First-principles data

crystal; symmetry; system; functional; result
RbEuSiS4; P212121; at 300 K; r²SCAN+rVV10; "median phonon group velocity (heat-carrying modes, κ_max direction) 1.5 km/s; median phonon scattering time for heat-carrying modes in the direction of best heat conduction 9.2 ps"
Ba2CaPd4In3; P-4m2, no. 115; -; r2SCAN; "absorption cross section per particle volume (C_abs/V) for a small sphere immersed in water, 400 to 700 nm 30 μm²/μm³; absorption cross section per particle volume (C_abs/V) for a small sphere immersed in water, 700 to 1350 nm 6.2 μm²/μm³"